Calculated properties

Within r2SCAN+rVV10, BaPt(CN)₄·4H₂O (C2/c) is found to have a barium 5p occupation number per atom of 6.0, a normalized first moment of the occupied Ba 5p projected density of states about the VBM of -11.90 eV, a platinum 5d occupation number per atom of 8.5, a normalized first moment of the occupied Pt 5d projected density of states about the VBM of -3.98 eV, a carbon 2p occupation number per atom of 2.5 and a normalized first moment of the occupied C 2p projected density of states about the VBM of -4.90 eV. Within r2SCAN+rVV10, ZrPu₃K₄Se₈ (R-3m) is found to have a selenium 4p occupation number per atom of 4.7 and a normalized first moment of the occupied Se 4p projected density of states about E_F of -3.49 eV. Within r2SCAN+rVV10, Y₂PTe (R3m) is found to have an yttrium 4d occupation number per atom of 2.1, a phosphorus 3p occupation number per atom of 3.9, a normalized first moment of the occupied P 3p projected density of states about E_F of -3.14 eV, a tellurium 5s occupation number per atom of 1.7, a normalized first moment of the occupied Te 5s projected density of states about E_F of -11.93 eV and a tellurium 5p occupation number per atom of 4.6. Within r2SCAN, Zn₅Cu₂Sc (Immm) is found to have a scandium 3d occupation number per atom of 2.2, a normalized first moment of the occupied Sc 3d projected density of states about E_F of -1.78 eV, a copper 3d occupation number per atom of 9.8, a normalized first moment of the occupied Cu 3d projected density of states about E_F of -3.35 eV, a zinc 3d occupation number per atom of 10 and a normalized first moment of the occupied Zn 3d projected density of states about E_F of -7.57 eV. Within r2SCAN, La2RhCu (Amm2) is found to have a copper 3d occupation number per atom of 9.7 and a normalized first moment of the occupied Cu 3d projected density of states about E_F of -3.36 eV. Within r2SCAN, Al₃La₂Si (Pmm2) is found to have a silicon 3p occupation number per atom of 3.0 and a normalized first moment of the occupied Si 3p projected density of states about E_F of -2.79 eV. Ga₆InMg₁₂ (R-3) was studied in r2SCAN, where its gallium 4p occupation number per atom equals 3.0 and its normalized first moment of the occupied Ga 4p projected density of states about E_F equals -2.88 eV. TiScLa₂O₆ (P2₁/c) was studied in r2SCAN+U, where its titanium 3d occupation number per atom equals 2.1, its normalized first moment of the occupied Ti 3d projected density of states about the VBM equals -3.54 eV, its oxygen 2p occupation number per atom equals 4.9 and its normalized first moment of the occupied O 2p projected density of states about the VBM equals -4.65 eV. AlPdNiF₆ (C2/c) was studied in r2SCAN+U, where its nickel 3d occupation number per atom equals 8.2, its normalized first moment of the occupied Ni 3d projected density of states about the VBM equals -4.73 eV, its palladium 4d occupation number per atom equals 9.0, its normalized first moment of the occupied Pd 4d projected density of states about the VBM equals -0.99 eV, its aluminum 3p occupation number per atom equals 0.5 and its normalized first moment of the occupied Al 3p projected density of states about the VBM equals -7.56 eV. In₃Zr₅Sc (P6₃/mcm) was studied in r2SCAN, where its indium 5p occupation number per atom equals 2.5 and its normalized first moment of the occupied In 5p projected density of states about E_F equals -2.05 eV. C₁₈H₁₁O₇PRe₂ (P-1) was studied in r2SCAN+rVV10, where its rhenium 5d occupation number per atom equals 5.9, its normalized first moment of the occupied Re 5d projected density of states about the VBM equals -2.64 eV, its hydrogen 1s occupation number per atom equals 0.7, its normalized first moment of the occupied H 1s projected density of states about the VBM equals -5.92 eV, its carbon 2p occupation number per atom equals 2.6 and its normalized first moment of the occupied C 2p projected density of states about the VBM equals -5.28 eV. Cu₂Pt₃Ni (P4/mmm) was studied in r2SCAN, where its nickel 3d occupation number per atom equals 8.7, its normalized first moment of the occupied Ni 3d projected density of states about E_F equals -2.30 eV, its platinum 5d occupation number per atom equals 9.1, its normalized first moment of the occupied Pt 5d projected density of states about E_F equals -3.29 eV, its copper 3d occupation number per atom equals 9.7 and its normalized first moment of the occupied Cu 3d projected density of states about E_F equals -2.42 eV. O₂Zn₂F₅ (Cmmm) was studied in r2SCAN, where its zinc 3d occupation number per atom equals 9.9, its normalized first moment of the occupied Zn 3d projected density of states about E_F equals -3.46 eV, its oxygen 2p occupation number per atom equals 3.5, its normalized first moment of the occupied O 2p projected density of states about E_F equals -6.93 eV, its fluorine 2p occupation number per atom equals 5.7 and its normalized first moment of the occupied F 2p projected density of states about E_F equals -2.58 eV. Within r2SCAN+U+rVV10, WPb₂F₈ (P-1) is found to have a lead 6s occupation number per atom of 1.9, a normalized first moment of the occupied Pb 6s projected density of states about the VBM of -5.93 eV, a lead 6p occupation number per atom of 0.7, a normalized first moment of the occupied Pb 6p projected density of states about the VBM of -4.90 eV, a tungsten 5d occupation number per atom of 3.3 and a normalized first moment of the occupied W 5d projected density of states about the VBM of -3.85 eV. Within r2SCAN, Rh2PtInB (P4/mmm) is found to have a rhodium 4d occupation number per atom of 8.3, a normalized first moment of the occupied Rh 4d projected density of states about E_F of -2.65 eV, a platinum 5d occupation number per atom of 8.9, a normalized first moment of the occupied Pt 5d projected density of states about E_F of -4.00 eV, an indium 5s occupation number per atom of 1.1 and a normalized first moment of the occupied In 5s projected density of states about E_F of -6.68 eV. IrRh₂Cr (Ama2) was studied in r2SCAN, where its chromium 3d occupation number per atom equals 4.9, its normalized first moment of the occupied Cr 3d projected density of states about E_F equals -2.45 eV, its rhodium 4d occupation number per atom equals 8.2, its normalized first moment of the occupied Rh 4d projected density of states about E_F equals -3.26 eV, its iridium 5d occupation number per atom equals 7.8 and its normalized first moment of the occupied Ir 5d projected density of states about E_F equals -3.73 eV.